{"compound": "CaCrAs2O7", "space_group": "P21/c", "method": "r²SCAN+U", "E_above_hull [meV atom⁻¹]": 113, "ρ [g/cc]": 3.97}
{"compound": "Li₅TiCl₈", "space_group": "Cmmm", "method": "r²SCAN+U", "E_above_hull [meV atom⁻¹]": 0.0, "ρ [g/cc]": 2.24}
{"compound": "BaAu2F8", "space_group": "I422", "method": "r²SCAN", "E_above_hull [meV atom⁻¹]": 23, "cohesive energy [eV/atom]": 3.53, "ρ [g/cc]": 5.61, "spin-orbit-corrected formation energy per atom [eV/atom]": -2.103}
{"compound": "Tl4AgNp3S8", "space_group": "R-3m", "method": "r²SCAN+rVV10", "E_above_hull [meV atom⁻¹]": 53, "cohesive energy [eV/atom]": 4.45, "ρ [g/cc]": 7.60, "spin-orbit-corrected formation energy per atom [eV/atom]": -1.146}
{"compound": "Tl₄Sc₃USe₈", "space_group": "R3̄m", "method": "r²SCAN+rVV10", "E_above_hull [meV atom⁻¹]": 18, "cohesive energy [eV/atom]": 4.48, "ρ [g/cc]": 7.07, "spin-orbit-corrected formation energy per atom [eV/atom]": -1.335}
{"compound": "Cs₂Pb₂(CO₃)₃", "space_group": "I2₁3", "method": "r²SCAN", "E_above_hull [meV atom⁻¹]": 0.0, "cohesive energy [eV/atom]": 5.12, "ρ [g/cc]": 5.47, "spin-orbit-corrected formation energy per atom [eV/atom]": -1.610}
{"compound": "In3NpBr7", "space_group": "Cm", "method": "r²SCAN+rVV10", "E_above_hull [meV atom⁻¹]": 120, "cohesive energy [eV/atom]": 3.23, "ρ [g/cc]": 5.08, "spin-orbit-corrected formation energy per atom [eV/atom]": -1.110}
{"compound": "Gd₅As₂O₁₀I", "space_group": "C2/m", "method": "r²SCAN", "E_above_hull [meV atom⁻¹]": 0.0, "cohesive energy [eV/atom]": 6.07, "ρ [g/cc]": 7.27, "spin-orbit-corrected formation energy per atom [eV/atom]": -2.978}
{"compound": "CaAl₂Te₄", "space_group": "I422", "method": "r²SCAN+rVV10", "E_above_hull [meV atom⁻¹]": 27, "cohesive energy [eV/atom]": 3.72, "ρ [g/cc]": 4.58, "spin-orbit-corrected formation energy per atom [eV/atom]": -0.889}
{"compound": "RbAgBiF₅", "space_group": "C2/c", "method": "r²SCAN", "E_above_hull [meV atom⁻¹]": 92, "cohesive energy [eV/atom]": 3.57, "ρ [g/cc]": 5.21, "spin-orbit-corrected formation energy per atom [eV/atom]": -2.204}
{"compound": "Eu₂MgWO₆", "space_group": "I4/m", "method": "r²SCAN", "E_above_hull [meV atom⁻¹]": 5, "cohesive energy [eV/atom]": 6.11, "ρ [g/cc]": 8.30, "spin-orbit-corrected formation energy per atom [eV/atom]": -2.998}
{"compound": "V₃P₆O₂₀", "space_group": "C222₁", "method": "r²SCAN+U", "E_above_hull [meV atom⁻¹]": 29, "ρ [g/cc]": 2.68}
{"compound": "CdSnBrCl3", "space_group": "Cmcm", "method": "r²SCAN+rVV10", "E_above_hull [meV atom⁻¹]": 90, "cohesive energy [eV/atom]": 2.85, "ρ [g/cc]": 4.13, "spin-orbit-corrected formation energy per atom [eV/atom]": -1.136}
{"compound": "NiMn2O6", "space_group": "P-31m", "method": "r²SCAN+U+rVV10", "E_above_hull [meV atom⁻¹]": 148, "ρ [g/cc]": 4.77}
{"compound": "Ba3SiO3(PO4)(OH)", "space_group": "C2", "method": "r²SCAN", "E_above_hull [meV atom⁻¹]": 3, "cohesive energy [eV/atom]": 5.77, "ρ [g/cc]": 5.02}
{"compound": "NaPb₂SbBr₈", "space_group": "P2/m", "method": "r²SCAN+rVV10", "E_above_hull [meV atom⁻¹]": 44, "cohesive energy [eV/atom]": 2.84, "ρ [g/cc]": 4.89, "spin-orbit-corrected formation energy per atom [eV/atom]": -0.954}
{"compound": "Cs3As2Cl9", "space_group": "P-3m1", "method": "r²SCAN+rVV10", "E_above_hull [meV atom⁻¹]": 0.0, "cohesive energy [eV/atom]": 3.05, "ρ [g/cc]": 3.49}
{"compound": "W₂MoTe₂Se₄", "space_group": "P6̄m2", "method": "r²SCAN+rVV10", "E_above_hull [meV atom⁻¹]": 40, "cohesive energy [eV/atom]": 4.76, "ρ [g/cc]": 8.34, "spin-orbit-corrected formation energy per atom [eV/atom]": -0.452}
{"compound": "Cs₃V₂Br₉", "space_group": "P6₃/mmc", "method": "r²SCAN+U+rVV10", "E_above_hull [meV atom⁻¹]": 0.0, "ρ [g/cc]": 4.44}
{"compound": "Pb₂SICl", "space_group": "P3m1", "method": "r²SCAN+rVV10", "E_above_hull [meV atom⁻¹]": 76, "cohesive energy [eV/atom]": 3.26, "ρ [g/cc]": 6.27, "spin-orbit-corrected formation energy per atom [eV/atom]": -0.750}
{"compound": "Rb2(O2)F6", "space_group": "P1", "method": "r²SCAN", "E_above_hull [meV atom⁻¹]": 27, "cohesive energy [eV/atom]": 2.47, "ρ [g/cc]": 2.90}
{"compound": "Li₃Sm₂DyTe₆", "space_group": "C2/m", "method": "r²SCAN+rVV10", "remark": "4f levels left out", "E_above_hull [meV atom⁻¹]": 1, "ρ [g/cc]": 5.97, "spin-orbit-corrected formation energy per atom [eV/atom]": -1.515}
{"compound": "Cs₂BaCd₂O₄", "space_group": "C2/m", "method": "r²SCAN", "E_above_hull [meV atom⁻¹]": 0.0, "cohesive energy [eV/atom]": 3.48, "ρ [g/cc]": 5.64}
{"compound": "Ca₂LuReO₆", "space_group": "P2₁/c", "method": "r²SCAN", "E_above_hull [meV atom⁻¹]": 24, "cohesive energy [eV/atom]": 6.22, "ρ [g/cc]": 7.09, "spin-orbit-corrected formation energy per atom [eV/atom]": -2.905}